Calculated properties

r2SCAN run on MnSc2O in R3m (remark: another spin order may be lower) finished: magnetic moment = 2.36 μB per formula unit
r2SCAN run on LiYF4 in I41/amd finished: magnetic moment = 0.00 μB/formula unit
r²SCAN+rVV10 run on Na₂Cu₂ZrS₄ in C2/m, no. 12 finished: magnetic moment = 0.00 μB per formula unit
PBE run on Ti₂HfVO₈ in Pm, no. 6 (remark: another spin order may be lower) finished: total spin moment = 1.00 μB/formula unit
PBE run on Fe2CoNi in Cmcm (remark: another spin order may be lower) finished: total magnetic moment = 7.88 μB per formula unit
r2SCAN run on CrNb7Si8O32 in I-42m finished: total spin moment = 9.00 μB per formula unit
HSE06 run on Sr₂CoAl₂O₆ in C2/m, no. 12 (remark: another spin order may be lower) finished: total spin moment = 3.00 μB per formula unit
r2SCAN run on RaCu₂O₂ in I4₁/amd, no. 141 finished: net magnetic moment = 0.00 μB per formula unit
r²SCAN+U run on SrLaFeSnO₆ in P2₁, no. 4 finished: total spin moment = 0.00 μB/formula unit
r²SCAN+rVV10 run on ScMg₃TiSb₄ in P2₁/m, no. 11 finished: magnetic moment per formula unit = 0.00 μB
PBEsol+U run on Ca2ZrMnO6 in Fm-3m (remark: not the ground state) finished: magnetic moment = 3.0 μB/formula unit
r2SCAN run on Li₂CaTiO₄ in I-42m, no. 121 finished: magnetic moment per formula unit = 0.00 μB
r2SCAN run on ScCrPd₄Ga₂ in P4/mmm, no. 123 finished: magnetic moment = 0.00 μB/formula unit
HSE06+D3 run on Sr₂Mg(BO₃)₂ in C2/m, no. 12 finished: total spin moment = 0.00 μB/formula unit
r2SCAN run on Ce₅Zr₃O₁₆ in C222, no. 21 finished: total magnetic moment = 0.00 μB per formula unit
BLYP run on paramelaconite (Cu₄O₃) (remark: in its own antiferromagnetic order) finished: magnetic moment per formula unit = 0.00 μB
r²SCAN+U run on LaV(PO₄)₂ in C2/m, no. 12 finished: net magnetic moment = 0.00 μB/formula unit
HSE06 run on Sr₂LaFeO₆ in Fm-3m, no. 225 (remark: not the ground state) finished: magnetic moment per formula unit = 3.0 μB
HSE06 run on cubic TlCdF₃ finished: M_tot per f.u. = 0.00 μ_B
r2SCAN run on Ca₂ZnP₂ in Ibam, no. 72 finished: magnetic moment = 0.00 μB/formula unit
r²SCANh run on Ag₁₅InAl₁₆Se₂₄S₈ in P1, no. 1 finished: total spin moment = 0.00 μB/formula unit
HSE06 run on Au2SiTe3 in Cmc21 finished: net magnetic moment = 0.00 μB per formula unit
r2SCAN run on CrSn₂Se₄ in Pbam, no. 55 finished: total spin moment = 2.56 μB per formula unit
r2SCAN run on Ru₃Sn₄Sb₃ in Im-3m, no. 229 finished: net moment = 0.00 μB/formula unit
r²SCAN+U run on K₂MnV₂O₇ in P-42₁m, no. 113 finished: total spin moment = 0.00 μB per formula unit
r2SCAN run on Mg2NbN3 in P21/c finished: total spin moment = 0.00 μB per formula unit
r²SCAN+rVV10 run on SnWO5 in P21/c finished: net moment per formula unit = 0.00 μB
r²SCAN+rVV10 run on La₂Ni₂Zn in Immm, no. 71 finished: net moment per formula unit = 0.00 μB
r2SCAN run on LiLaAs in P6₃/mmc, no. 194 finished: magnetic moment = 0.68 μB/formula unit
HSE06 run on AlGeTe in R-3m, no. 166 finished: total spin moment = 0.00 μB per formula unit
r²SCAN+U+rVV10 run on RbKFeBr₄ in P-1, no. 2 finished: total spin moment = 0.00 μB/formula unit
r2SCAN run on CaFeIrSi₂ in I-4m2, no. 119 finished: magnetic moment = 0.00 μB/formula unit